Calculated properties

We ran DFT (r2SCAN) on Na2Li6PtO6 (R-3) and found that its in-plane (ab) electron effective mass is 3.6 m_e and its electron effective mass along the c axis is 2.5 m_e.